Calculated properties

Q: What does hybrid DFT (HSE06) give for Cs4Zn2SnSi (Amm2)?
A: The highest Γ-point phonon frequency of the simulation cell is 323.0 1/cm and the ΔE<sub>mix</sub> vs. Cmcm Cs<sub>2</sub>ZnSi and Cmcm Cs<sub>2</sub>ZnSn is -2.294 meV per atom.

Q: What does DFT (r2SCAN) give for cinnabar-type HgSe (using the CdSe cell parameters)?
A: The highest Γ-point phonon frequency of the simulation cell is 219.0 1/cm.